monoclinic VSBr (P21/m, No. 11) | r2SCAN+rVV10 | enthalpy of formation: -1.21 eV per atom
orthorhombic Y2CaTe4 (Imma, No. 74), for T = 300 K | r2SCAN+rVV10 | third-order anharmonic force in classically sampled thermal configurations as a percent of the harmonic force: 20 | percentage of the inverse lifetime of heat-carrying phonons due to four-phonon collisions: 6 | tunnelling contribution as a percentage of thermal conductivity: 4
cubic CaSrRaSeO6 (F-43m, No. 216) | DFT-r2SCAN | closest Se–O contact distance: 1.81 angstrom | closest Ca–O contact distance: 2.28 angstrom | closest Ra–O contact distance: 2.90 angstrom | closest Sr–O contact distance: 2.90 angstrom
cubic Al4Ni3CoMn8 (P-43m, No. 215) | DFT-PBEsol (remark: doubtful) | cell volume per atom: 11.5 Å³ per atom